Task: estimate the GGA-PBEsol result for BiSn$_{2}$Au (C2/m).
Answer: cell volume V (8 atoms) 209.4 Å³ and volume per atom 26.17 Å³

Q: What does r2SCAN+D3(BJ) give for MgAg2ZrSe4 (I-4)?
A: The cell volume V (Z = 2) is 431.0 Å³.

Task: estimate the BLYP result for ScTiNi4Al2 (P4/mmm).
Answer: cell volume V 110.9 Å³ and number of formula units Z 1

Task: estimate the GGA-PBEsol result for Ba$_{3}$S$_{2}$Se (P$\bar{3}$m1).
Answer: cell volume V 196.9 Å³ and number of atoms in the cell 6